DFT results

With r²SCAN shifted to the HSE06 gap, we obtain for ScPbAgF6 (space group P-31c) an E_onset (direct absorption, α = 1/μm) of 5.63 eV, a calculated excess of the optical onset over the energy gap of 0.49 eV, an E_onset (direct absorption, α = 10/μm) of 6.56 eV, a linear absorption coefficient (direct transitions, 589 nm) of 0.00 per μm and an ideal solar cell efficiency for a 0.5 μm thick absorber with direct absorption only of 0.0 %.